First-principles data

Ba2CuZn [No. 194] | DFT-LDA | DOS within ~0.4 eV of E_F 0.655 states/eV per atom
MgHg2Zn3Se6 [No. 25] | vdW-DF-cx | hole effective mass (harmonic mean over directions) 0.176 m_e
Tm2Cu2O5 [No. 33] | r²SCAN | heat capacity per unit mass at constant volume and 298 K 0.332 J/(g K)
C22H15ClN2 [No. 2] | r2SCAN+rVV10 | electron effective mass at 4° from [111] 6.6 m_e | electron effective mass at 10° from [1−10] 17 m_e
Hf3Al7 [C2/m] | r²SCAN | reflectance at 450 nm 54 % | reflectance at 550 nm 58 % | reflectance at 633 nm 55 % | reflectance at 650 nm 55 %
C10H7Sb3 [No. 2], P = 1.5 GPa | HSE06+D3(BJ) | theoretical E_g (direct) 0.709 eV
Y2ZnSi3 [No. 44] | r²SCAN | avg. Bader vol. (Y) 15.9 Å³ | avg. Bader vol. (Zn) 18.7 Å³ | avg. Bader vol. (Si) 21.4 Å³
Hg3CrO2F6 [No. 166] | HSE | max. abs. magnetic moment per Cr atom (within atomic spheres) 1.65 μ_B
carbon diselenide [No. 164] | MACE-MPA-0 (machine-learned potential) (remark: doubtful: it includes the strain energy of another functional's geometry) | heat of formation 1.36 eV per atom
2H-CuAlO2 [P63/mmc], electrons | r2SCAN+SOC | S (600 K, doping 1e+18 cm⁻³) -566 uV/K | S (600 K, doping 1e+19 cm⁻³) -369 uV/K | S (600 K, doping 1e+20 cm⁻³) -184 uV/K
CaCu5-type NdPt5 | r²SCAN | avg. Bader vol. (Nd) 18.5 Å³ | avg. Bader vol. (Pt) 18.4 Å³
CsTcF8 [P4/nmm] | r2SCAN shifted to the HSE06 gap | ordinary refractive index at 589 nm 1.83 | n_c(589 nm) 1.81
SrBi2ZrO6 [No. 146], P = 2 GPa | LDA (VWN) | theoretical E_g (direct) 3.140 eV
(Al2O3)0.423(TiO2)0.462(Y2O3)0.115 glass | r2SCAN+rVV10 (remark: a learned potential made the glass) | average Al Born effective charge Z* 2.96 e | average O Born effective charge Z* -2.14 e | average Ti Born effective charge Z* 4.38 e | average Y Born effective charge Z* 3.87 e
Tl2Mn2TiS6 [No. 12] | r²SCAN | net magnetization 0.38 T | Fermi-level spin polarization 100 %
Na3NdTm2Te6 [C2/m] | r2SCAN+rVV10 | electron band mass 0.46 m_e